Calculated properties

r2SCAN+rVV10 predicts that HfSiO4 (100) covered by Dy (0001) has a shortest nearest-neighbor distance across the interface of 2.33 Å and an interface dipole potential step ΔV of -0.15 eV.
r2SCAN+rVV10 gives BeMgTe2 (I-42d, #122) a computed SOC-corrected minimum direct gap of 2.21 eV.
r²SCAN predicts that Zr6SiBi2 (P-62m) has a product of resistivity and electron mean free path along the least favourable axis of 50.2 ×10⁻¹⁶ Ω m².
r2SCAN+rVV10 gives Sr3PoSe2 (P-3m1, #164) a distance between the nearest strontium and selenium atoms of 3.15 Å and a distance between the nearest strontium and polonium atoms of 3.34 Å.
r2SCAN, for the best-conducting or the mean polarisation gives BaSrF (P4/nmm) a lowest plasmon energy for the most conductive or the average polarisation of 3.95 eV.
HSE06 + spin-orbit coupling gives In0.0625Ga0.9375N/Al0.1875Ga0.8125N on GaN(0001) a band offset CBM(Al0.1875Ga0.8125N) − CBM(In0.0625Ga0.9375N) of 0.385 eV, a computed band gap of In0.0625Ga0.9375N of 2.962 eV and a computed band gap of Al0.1875Ga0.8125N of 3.572 eV.
r²SCAN gives Ta4GaSi (I422) a single-crystal elastic constant C11 of 351 GPa, a single-crystal elastic constant C12 of 164 GPa, a single-crystal elastic constant C13 of 140 GPa, a single-crystal elastic constant C33 of 363 GPa, a single-crystal elastic constant C44 of 162 GPa and a single-crystal elastic constant C66 of 143 GPa.
r2SCAN + spin-orbit coupling gives holes in BaMgSe2 (Cmcm) a thermoelectric power at 900 K and a carrier density of 1e+18 cm⁻³ of 690 μV K⁻¹, a thermoelectric power at 900 K and a carrier density of 1e+19 cm⁻³ of 492 μV K⁻¹, a thermoelectric power at 900 K and a carrier density of 1e+20 cm⁻³ of 299 μV K⁻¹ and a thermoelectric power at 900 K and a carrier density of 1e+21 cm⁻³ of 132 μV K⁻¹.